DFT results

r2SCAN meta-GGA gives Ba2O6RhTi [No. 225] a mean-field critical temperature of 313 K, a ΘCW of 313 K and a magnon energy bandwidth of 223 meV.
r²SCAN+rVV10 gives C2H8Co3O10S2 [No. 14] a mean-field critical temperature of 138 K, a ΘCW of -102 K, a magnon energy bandwidth of 33 meV and a maximum magnon propagation speed of 4.6 km s⁻¹.
r2SCAN meta-GGA gives GdZnSbO [P4/nmm] a mean-field critical temperature of 13 K, a ΘCW of -30 K, a magnon energy bandwidth of 0.99 meV and a maximum magnon propagation speed of 0.24 km s⁻¹.